DFT results

## InSbSe (space group Pm)
r²SCAN+D3(BJ) results
volume of the unit cell: 201.0 Å³
number of formula units Z: 2

## GaAlS3 (space group Cc)
DFT (r2SCAN) results
volume of the conventional unit cell (Z = 4): 439.2 Å³
volume per atom: 21.96 Å³

## stishovite (silica) (space group No. 136)
MACE-MPA-0 (machine-learned potential) results
unit cell volume (Z = 2): 48.73 Å³

## K4CaZnO4 (space group No. 23)
hybrid DFT (HSE06) results
unit-cell volume (20 atoms): 368.2 Å³

## Hf2NbAu (space group P4/mmm)
DFT (r2SCAN) results
unit cell volume (Z = 1): 77.94 Å³

## LiTlGe (space group No. 216)
DFT (LDA) results
unit cell volume (12 atoms): 254.3 Å³
volume per atom: 21.19 Å³

## BaBi2O(BO3)2 (space group No. 176)
r²SCAN+rVV10 results
volume of the unit cell: 999.4 Å³
number of formula units Z: 6

## Ti2AlRh (space group P4/mmm)
DFT (LDA) results
volume of the unit cell (Z = 1): 57.71 Å³

## Na4UOS4 (space group No. 87)
DFT (r2SCAN) results
unit cell volume: 503.0 Å³
number of formula units Z: 2

## SnSi9 (space group I-4m2)
GFN1-xTB (tight binding) results
unit cell volume: 456.5 Å³
number of formula units Z: 2

## B2 PdAl (space group No. 221)
DFT (LDA) results
volume of the unit cell (2 atoms): 27.48 Å³
volume per atom: 13.74 Å³

## Y2Zn5Ge (space group Cmcm)
DFT (r2SCAN) results
conventional cell volume (Z = 4): 585.3 Å³

## Mn2Hg15S3 (space group No. 12)
r²SCAN+rVV10 results
unit cell volume: 924.0 Å³
number of atoms in the cell: 40

## Fe2As (diiron arsenide) (space group No. 129)
BEEF-vdW results
unit cell volume: 82.32 Å³
number of atoms in the cell: 6

## LiScSe2 (space group No. 156)
HSEsol results
conventional cell volume: 87.35 Å³
number of atoms in the cell: 4
volume per atom: 21.84 Å³

## Y2MnTe7 (space group No. 63)
r²SCAN+rVV10 results
unit cell volume: 1216 Å³
number of formula units Z: 4
volume per atom: 30.41 Å³

## Ba2TiSnO6 (space group No. 123)
DFT (r2SCAN) results
unit cell volume: 134.7 Å³
number of atoms in the cell: 10

## Pb2MnO4 (space group Fmmm)
DFT-PBEsol results
cell volume: 364.1 Å³
number of atoms in the cell: 28
volume per atom: 13.00 Å³

## Al23VTe14S22 (space group No. 1)
r²SCAN+rVV10 results
unit-cell volume: 1555 Å³
number of formula units Z: 1
volume per atom: 25.92 Å³

## BiSO (space group No. 139)
SevenNet-0 (machine-learned potential) results
unit cell volume: 231.4 Å³
number of atoms in the cell: 12

## PdPt3Se4S4 (space group No. 2)
DFT (LDA) results
unit cell volume: 238.0 Å³
number of atoms in the cell: 12

## Ni4ZnSi (space group No. 12)
DFT (r2SCAN) results
unit cell volume (Z = 2): 130.9 Å³

## Ti3SiO8 (space group No. 71)
rigid-ion Morse (force field) results
unit cell volume (24 atoms): 238.5 Å³
volume per atom: 9.936 Å³

## SrPtTeO6 (space group No. 149)
DFT (r2SCAN) results
unit cell volume (Z = 1): 128.1 Å³

## NaBiSeTe (space group No. 156)
AM05 results
volume of the conventional unit cell (4 atoms): 146.0 Å³

## Sm2SnSb (space group R-3m)
DFT (r2SCAN) results
unit-cell volume (hexagonal axes, 12 atoms): 379.0 Å³

## Sr2NiAuN (space group No. 123)
PET-OMat-S (machine-learned potential) results
cell volume V (5 atoms): 106.7 Å³
volume per atom: 21.34 Å³

## HfVCSi (space group No. 160)
revTPSS results
unit cell volume (hexagonal axes, 12 atoms): 160.4 Å³

## Hf3WO8 (space group P1)
CHGNet 0.3.0 (machine-learned potential) results
unit cell volume (12 atoms): 142.4 Å³
volume per atom: 11.87 Å³

## K2TaO3(OH) (space group No. 8)
DFT (r2SCAN) results
unit cell volume (Z = 2): 212.8 Å³

## Zr2NiPt5 (space group P4/mmm)
DFT (r2SCAN) results
unit-cell volume: 126.1 Å³
number of formula units Z: 1

## Mg2TiO4 (magnesium orthotitanate) (space group No. 74)
GAM results
unit-cell volume: 619.2 Å³
number of formula units Z: 8
volume per atom: 11.06 Å³